Q: What does GGA-PBEsol give for the (100) VTa2O6 surface (P4_2/mnm) (slab thickness = 9.5 Å) (remark: not the ground state)?
A: The largest local spin magnetic moment μ_spin is 1.791 μB.